r2SCAN gives orthorhombic Au6ZnIn [Fmmm, no. 69] a CIELAB lightness L* of 90, an a* of -3, a b* coordinate in CIELAB colour space of 21 and a CIE 1976 a,b chroma of 21.
G0W0@r2SCAN predicts that tetragonal Ag5Zn4Al [P4/mmm, no. 123] has a hot-electron lifetime at 2 eV (G0W0) of 21.8 fs, an inelastic mean free path (IMFP) of 2 eV electrons from G₀W₀ of 19.3 nm, an inelastic mean free path (IMFP) of 5 eV electrons from G₀W₀ of 4.9 nm, a G0W0 hole lifetime at 2 eV of 14.3 fs and a hot-hole inelastic mean free path λh at 2 eV from one-shot GW of 15.3 nm.